Simulation summary

- ZrGeSb in No. 129: r2SCAN meta-GGA volume of the unit cell 127.3 Å³, number of atoms in the cell 6, volume per atom 21.22 Å³